DFT results

Ru3GaGe2 in P4/mmm by r2SCAN => net spin moment 0.00 μB/atom
MnTl2Cl3F in Immm by r²SCAN+U+rVV10 => net spin moment 0.00 μB/atom
MnFeCo3Ni3 in Cccm, +2% biaxial strain in the (001) plane, other dimensions held by PBEsol => net spin moment 1.47 μB/atom
Ir2Ag2O5 in Cm by r2SCAN => net spin moment 0.00 μB/atom
InPd8Ni6 in Fmmm by r2SCAN (remark: the magnetic order is undecided) => net spin moment 0.39 μB/atom
Zn2Au3Ba3 in Cmcm by r2SCAN => net spin moment 0.00 μB/atom
MnAgAtO6 in P312 by r2SCAN => net spin moment 0.33 μB/atom
GaSrS3 in C2 by r²SCAN+rVV10 => net spin moment 0.00 μB/atom